Simulation summary

Within PET-OMAD-S (machine-learned potential), tetragonal In$_5$PdSc (P4/mmm) is found to have a unit cell volume of 152.3 Å³ and a number of atoms in the cell of 7. tetragonal NiO (I4/mmm) was studied in MACE-MPA-0 (machine-learned potential) (remark: not the ground state), where its unit cell volume equals 38.36 Å³ and its number of atoms in the cell equals 4. WMoS4 (P-6m2) was studied in GFN1-xTB (tight binding) (remark: doubtful: it relaxed to a cell whose proportions differ from the given one's by over 8%), where its unit cell volume (6 atoms) equals 103.8 Å³. Within PET-MAD-S 1.6 (machine-learned potential), tetragonal Mg$_5$La$_2$Si$_3$ (P4mm) is found to have a unit cell volume of 226.8 Å³, a number of formula units Z of 1 and a volume per atom of 22.68 Å³. Cr8Al3B6 (Cmmm) was studied in DFT-r2SCAN, where its unit cell volume equals 332.9 Å³ and its number of atoms in the cell equals 34. trigonal Pt$_2$SnTe$_6$ (P$\bar{3}$m1) was studied in rev-vdW-DF2, where its unit cell volume (9 atoms) equals 242.3 Å³. tetragonal Cd$_3$S$_2$Se (P$\bar{4}$m2) was studied in DFT-r2SCAN, where its unit cell volume equals 318.0 Å³ and its number of atoms in the cell equals 12. Within BLYP+D3(BJ), cubic Mg$_4$Te$_3$Se (Pm$\bar{3}$m) is found to have a unit cell volume of 191.6 Å³ and a number of formula units Z of 1. Within DFT-r2SCAN, monoclinic Bi$_2$Pd$_3$S$_2$ (C2/m) is found to have a unit cell volume of 596.7 Å³ and a number of formula units Z of 4. K2BaHgSb2 (Pmc21) was studied in r2SCAN+rVV10, where its unit cell volume (Z = 2) equals 420.5 Å³ and its volume per atom equals 35.04 Å³. Within PET-OMat-S (machine-learned potential), monoclinic Sc$_6$Se$_5$ (C2/m) is found to have a unit cell volume of 474.8 Å³ and a number of atoms in the cell of 22. Within DFT-r2SCAN, Ge2N (Cc) is found to have a unit cell volume (120 atoms) of 2107 Å³. Within DFT-PBEsol, tetragonal Ru$_3$NbTaTi (P4mm) is found to have a unit cell volume (Z = 1) of 90.35 Å³. rhombohedral LiZr$_2$As$_3$O$_{12}$ (R$\bar{3}$c) was studied in DFT-r2SCAN, where its unit cell volume (hexagonal axes) equals 1626 Å³ and its number of atoms in the cell equals 108. Within DFT-r2SCAN, Sb2O(SO4)(TeO3) (P-1) is found to have a unit cell volume of 369.4 Å³ and a number of formula units Z of 2. rhombohedral TlFrBr$_2$ (R$\bar{3}$m) was studied in PET-MAD-S 1.6 (machine-learned potential), where its unit cell volume (hexagonal axes) equals 517.9 Å³ and its number of atoms in the cell equals 12. Na3MgNbO5 (P2/c) was studied in DFT-r2SCAN, where its unit cell volume equals 453.6 Å³ and its number of formula units Z equals 4. Within DFT-PBEsol, half-Heusler MnPdSb (F-43m) is found to have a unit cell volume (12 atoms) of 237.1 Å³. orthorhombic TiTa$_3$Si$_4$ (Cmc2$_1$) was studied in DFT-HSE06, where its unit cell volume equals 478.8 Å³ and its number of atoms in the cell equals 32. Within DFT-r2SCAN, Fe3CoB3 (Cmcm) is found to have a unit cell volume (Z = 4) of 240.0 Å³ and a volume per atom of 8.570 Å³. Within DFT-r2SCAN, Mg2ZnO3 (I4/mmm) is found to have a unit cell volume of 113.1 Å³ and a number of atoms in the cell of 12. Within optB88-vdW, monoclinic ReSnTe$_4$ (P2/m) is found to have a unit cell volume (Z = 1) of 179.2 Å³. orthorhombic CdNa (Pmmn) was studied in MACE-MPA-0 (machine-learned potential) (remark: doubtful: it relaxed to a cell whose proportions differ from the given one's by over 8%), where its unit cell volume (4 atoms) equals 106.1 Å³ and its volume per atom equals 26.51 Å³. Within r2SCANh, tetragonal Lu$_2$Ba$_3$O$_6$ (I4/mmm) is found to have a unit cell volume (Z = 2) of 394.7 Å³. Within DFT (LDA), orthorhombic InScCdSe$_4$ (P222) is found to have a unit cell volume (7 atoms) of 190.5 Å³. hexagonal BeNaAs (P$\bar{6}$m2) was studied in r2SCAN+rVV10, where its unit cell volume (3 atoms) equals 56.43 Å³ and its volume per atom equals 18.81 Å³. AgCuHgSnSe4 (Ama2) was studied in SevenNet-0 (machine-learned potential), where its unit cell volume equals 872.9 Å³, its number of formula units Z equals 4 and its volume per atom equals 27.28 Å³. orthorhombic Pt$_2$NpGe$_2$ (Cmce) was studied in DFT-r2SCAN, where its unit cell volume equals 756.4 Å³ and its number of formula units Z equals 8. trigonal NbSrF$_7$ (P312) was studied in DFT-r2SCAN, where its unit cell volume (9 atoms) equals 159.6 Å³. Within r2SCAN+rVV10, RbLiHgCl4 (I-4) is found to have a unit cell volume (14 atoms) of 406.8 Å³ and a volume per atom of 29.06 Å³. Within AM05, orthorhombic FeB (Cmcm) is found to have a unit cell volume (Z = 4) of 61.21 Å³. LiSr2Mg2AlN4 (P21/c) was studied in DFT-r2SCAN, where its unit cell volume (Z = 8) equals 1088 Å³.